DFT results

triclinic ZnCdSi2As2P2 (P1, no. 1), carriers: holes by PBEsol, with HSE06's band energies (remark: not converged) → abs(S) at nh = 10¹⁸ cm⁻³ (same model) 380 μV K⁻¹